Computed values

B3LYP run on orthorhombic aluminum tungstate (remark: the highest polar mode's) finished: frequency of the q = 0 transverse optical mode = 1050 1/cm